First-principles data

crystal & space group & system & method & remark & result \\
\hline
amorphous SnO2 & - & interstitial Mg, mean over sites & DFT-HSE06 & this method failed its lab check; a learned potential made the glass; only 3 of 6 sites gave a value; often metastable; the carrier often lies away from the defect & (+/2+) CTL above the VBM 2.85 eV; (+/2+) CTL below the CBM -0.46 eV; (0/2+) CTL above the VBM 2.60 eV; (0/2+) CTL below the CBM -0.21 eV \\
pyrite-type RuS2 & - & - & DFT-r2SCAN & - & electron Fröhlich parameter αe 0.124; electron polaron binding energy 6.1 meV; electron polaron effective mass 0.38 m_0; hole Fröhlich parameter αh 0.258; stabilisation energy of the hole polaron 13 meV; hole polaron effective mass 1.6 m_0 \\
Mo3Te8Ti & C2/m & - & r2SCAN+rVV10 & - & calculated energy band gap 0.00 eV \\
CaZrMn4Si4 & P4/mmm & - & DFT-r2SCAN & - & C11 205 GPa; C12 109 GPa; C13 76.1 GPa; C33 218 GPa; C44 99.3 GPa; C66 115 GPa \\
PSi & Pnnm & - & DFT-PBEsol & - & 50th-percentile optical transition energy 3.459 eV \\
K3Os2P3 & P21/m & - & DFT-r2SCAN & - & average volume per atom 23.8 Å³ per atom \\
Cs2F6PbSr & Fm-3m & - & DFT-r2SCAN & - & closest Sr–F contact distance 2.38 angstrom; closest Pb–F contact distance 2.42 angstrom; closest Cs–F contact distance 3.39 angstrom \\
K2O6TiZr & Cm & 1 + 1 superlattice & DFT-HSE06 & - & average nearest-neighbor distance around Zr (CN = 6) 2.102 angstrom; average nearest-neighbor distance around Ti (CN = 6) 2.010 angstrom \\
V3Rh on a CdTe(110) substrate & - & - & DFT-r2SCAN & - & interfacial energy γ 1.37 J m⁻² \\
ZrTiCr2Fe2 & Cm & - & DFT-r2SCAN & - & Zr 4d electron count per atom (filled states) 3.2; normalized first moment of the occupied Zr 4d projected density of states about EF -1.94 eV; Ti 3d electron count per atom (filled states) 2.8; normalized first moment of the occupied Ti 3d projected density of states about EF -1.68 eV; Cr 3d electron count per atom (filled states) 5.2; normalized first moment of the occupied Cr 3d projected density of states about EF -1.88 eV \\
Mo5Ta2 & R-3m & - & EAM (force field) & without LO-TO splitting & maximum zone-center phonon frequency (no LO-TO splitting) 242 cm⁻¹ \\
Fe6RhAl & P4/mmm & - & DFT-r2SCAN & - & shear modulus 80 GPa; modulus of elasticity 207 GPa \\
Co2Ti3Zr2 & C2/m & - & DFT-r2SCAN & - & plasma frequency ωp 2.98 eV; Fermi velocity vF (rms) 2.36 ×10⁵ m/s; resistivity–mean free path product (ρλ) 14.0 ×10⁻¹⁶ Ω m²; plasma frequency along the direction where it is lowest 2.51 eV; largest intraband plasma frequency 3.26 eV; ρλ along the most favorable axis 12.1 ×10⁻¹⁶ Ω m² \\
SrLaPSe & R3m & - & r2SCAN+rVV10 and r2SCAN & - & electron Fröhlich parameter αe 1.11; electron polaron binding energy 35 meV; electron polaron effective mass 0.49 m_0; hole Fröhlich parameter αh 1.50; stabilisation energy of the hole polaron 47 meV; hole polaron effective mass 1.1 m_0 \\
Ca3CuSr & Pm-3m & - & DFT-r2SCAN & - & CIELAB lightness L* 85; a* 0.00; CIELAB b* (+ yellow, − blue) 5; CIELAB chroma C* 5 \\
Cu2P8Se3I2 & Pbcm & - & r2SCAN+rVV10 & - & E_hull 0.0 meV/atom; cohesive energy 3.32 eV per atom; D_calc 3.70 g cm⁻³; DFT+SOC formation energy -0.145 eV per atom \\
C18H32N4O4 & P-1 & - & r2SCAN+rVV10 & - & closest H–N contact distance 1.02 angstrom; closest C–H contact distance 1.09 angstrom; closest C–O contact distance 1.23 angstrom; closest C–N contact distance 1.33 angstrom \\
IrSb2 & Fm-3m & - & DFT (LDA) & - & ΔEf -0.06 eV per atom \\
FeAu7 & Fm-3m & - & MACE-MPA-0 (machine-learned potential) & not the ground state & lowest optical phonon frequency at Γ (imaginary shown as negative) 28.40 cm⁻¹ \\
AgBrCl3Ga & P1 & +2% uniaxial strain along [100], other dimensions held & PET-OMAD-S (machine-learned potential) & - & lowest optical phonon frequency at Γ (imaginary shown as negative) 29.20 cm⁻¹ \\
S5SnSr4 & I4 & at 300 K & r2SCAN+rVV10 & - & κL 2.3 W/mK; isotopically pure κph 2.3 W/mK; phonon thermal conductivity for a grain size of 100 nm 1.6 W/mK; lattice contribution to the thermal diffusivity 1.6 mm²/s; volumetric heat capacity at constant volume 1.46 MJ/(m³ K); anharmonic phonon line width in % of frequency (heat-capacity-weighted average) 4.0 \\
aeschynite-type CrO6WY & - & - & r2SCAN+U & - & O 2p electron count per atom (filled states) 4.9; VBM-referenced center of mass of the occupied O 2p partial DOS -3.33 eV \\
ZrRh2Pt & P4/mmm & - & DFT-r2SCAN & - & C11 370 GPa; C12 171 GPa; C13 172 GPa; C33 360 GPa; C44 155 GPa; C66 155 GPa \\
FeO4SnZn & Imma & - & DFT-HSE06 & - & high-frequency relative permittivity 3.92; optical refractive index 1.98; birefringence δ 0.058; optical reflectivity at photon energies below Eg 0.108; electronic dipole polarizability 9.69 Å³ per formula unit \\